DFT results

crystal, space group, theory, calculated least direct gap [eV], quasiparticle weight at valence top, quasiparticle weight at conduction bottom, calculated band gap with spin-orbit coupling [eV], calculated least direct gap with spin-orbit coupling [eV]
ordered ZnSe0.5S0.5, P3m1, GW (G₀W₀@r2SCAN), 3.05, 0.79, 0.81, 2.94, 2.94